Calculations on ferroelectric tin thiohypodiphosphate with r2SCAN yield a largest Pockels coefficient of 29.6 pm/V, a largest n3r of 467 pm/V and a largest n3r over the permittivity along the field of 16.9 pm/V.